First-principles data

Compound; Space group; Functional; Result
Ba3AlSb3; Cmce, #64; r2SCAN+rVV10; "volume of the conventional unit cell 2156 Å³; number of formula units Z 8; volume per atom 38.50 Å³"
Heusler TiCo2Sn; Fm-3m; SOGGA; "unit cell volume 215.0 Å³; number of formula units Z 4"
SmPuN2I; P21/m, #11; DFT (r2SCAN); "cell volume 233.4 Å³; number of atoms in the cell 10"
Mg3RuPd2Ge3; P-62m, #189; DFT (r2SCAN); "cell volume V (Z = 1) 144.6 Å³; volume per atom 16.07 Å³"
Sc3InGaN5; Imm2, #44; SevenNet-0+D3(BJ) (machine-learned potential); unit cell volume (20 atoms) 222.7 Å³
Cu2ZnIn2S5; C2221, #20; DFT (r2SCAN); "cell volume V (Z = 4) 834.8 Å³; volume per atom 20.87 Å³"
GeSi11; Pmm2, #25; DFT (LDA); "unit cell volume 239.3 Å³; number of formula units Z 1; volume per atom 19.94 Å³"
BaAlSi; P63/mmc, #194; DFT (r2SCAN); cell volume V (18 atoms) 501.7 Å³
Ta2Nb7; C2/m, #12; DFT (r2SCAN); "unit cell volume 324.7 Å³; number of atoms in the cell 18; volume per atom 18.04 Å³"
NaAlS2; R-3m, #166; hybrid DFT (HSE06); "cell volume V (hexagonal axes) 255.8 Å³; number of atoms in the cell 12; volume per atom 21.32 Å³"
SiHF3; C2/m; r2SCAN+D4; "volume of the conventional unit cell (Z = 4) 287.8 Å³; volume per atom 14.39 Å³"
BiIr2O6; P-31m, #162; DFT (r2SCAN); "unit cell volume 115.6 Å³; number of atoms in the cell 9"